Task: estimate the PET-MAD-S 1.6 (machine-learned potential) result for MgPb4S4Se in #44.
Answer: cell volume V (Z = 2) 513.1 Å³

Task: estimate the DFT-r2SCAN result for Li3N in #221.
Answer: cell volume V 57.58 Å³ and number of formula units Z 1

Q: What does PBE+D3 give for Al3P2As in #21?
A: The cell volume V (Z = 4) is 513.7 Å³.

Task: estimate the DFT-r2SCAN result for NiSi3 in #166.
Answer: cell volume V (hexagonal axes) 341.5 Å³, number of formula units Z 6 and volume per atom 14.23 Å³

Q: What does r2SCAN+rVV10 give for La3Cu2In3 in #12?
A: The cell volume V (16 atoms) is 406.9 Å³.

Task: estimate the DFT-PBEsol result for Li3PdGa3Sn2 in #189.
Answer: cell volume V (9 atoms) 157.3 Å³

Task: estimate the DFT-r2SCAN result for AgGeP in #160.
Answer: cell volume V (hexagonal axes, 9 atoms) 199.2 Å³

Task: estimate the DFT-r2SCAN result for NaAgS5 in #13.
Answer: cell volume V (14 atoms) 339.1 Å³

Q: What does DFT-r2SCAN give for Tl12Sb in #204?
A: The cell volume V is 806.0 Å³ and the number of formula units Z is 2.

Task: estimate the OFR2 result for Y3AgAl3Ge2 in #189.
Answer: cell volume V 179.3 Å³, number of atoms in the cell 9 and volume per atom 19.92 Å³

Task: estimate the DFT-r2SCAN result for KNaBi2Ti4O12 in #38.
Answer: cell volume V 513.6 Å³, number of formula units Z 2 and volume per atom 12.84 Å³

Q: What does DFT-PBEsol give for Sc4SbS4 in C2/m?
A: The cell volume V (Z = 2) is 376.1 Å³ and the volume per atom is 20.90 Å³.